## Na₃LiU₂S₆ (C2/m, no. 12)
r2SCAN results
current spin polarization: 100 %

## Rb₃Na₂ScF₉ (P3̄m1, no. 164)
r2SCAN results
current spin polarization: -100 %

## UV₂Se₆ (C2/m, no. 12)
r2SCAN+rVV10 results
current spin polarization: 100 %